Simulation summary

- SiH₄ [I4̄3m]: PET-OMat-S+D3(BJ) (machine-learned potential) conventional cell volume (Z = 2) 125.1 Å³
- PbFCl-type YOCl: r2SCAN+D4 cell volume V (6 atoms) 100.4 Å³
- CdI2-type MgBr2 [P-3m1]: PBEsol+D3 unit cell volume 77.38 Å³, number of formula units Z 1
- gallium tantalum oxide (GaTaO₄) [Pmc2₁]: DFT (PBE) unit cell volume 152.2 Å³, number of formula units Z 2, volume per atom 12.68 Å³
- strontium titanium oxide (SrTiO₃) [R3m]: DFT-LDA conventional cell volume (hexagonal axes) 172.8 Å³, number of formula units Z 3
- Ge₃As₆S [C2/m]: r2SCAN+rVV10 unit cell volume (40 atoms) 953.2 Å³
- InGa₃BP₅ [R3m]: DFT (PBEsol) unit cell volume (hexagonal axes, 30 atoms) 580.7 Å³, volume per atom 19.36 Å³
- MgAgZnGa2 [Cmcm]: DFT (r2SCAN) cell volume (20 atoms) 349.2 Å³
- cobalt silicide (Co₄Si) [I4/m]: DFT (PBEsol) conventional cell volume 102.8 Å³, number of formula units Z 2, volume per atom 10.28 Å³
- GeScGaS₄ [R3m]: rVV10 unit cell volume (hexagonal axes, Z = 3) 444.9 Å³, volume per atom 21.18 Å³
- La2Ni2O5 [C2/c]: DFT (r2SCAN) unit cell volume 454.0 Å³, number of atoms in the cell 36
- Hf-In compound HfIn₃ [Fmmm]: DFT (PBEsol) cell volume (16 atoms) 344.8 Å³, volume per atom 21.55 Å³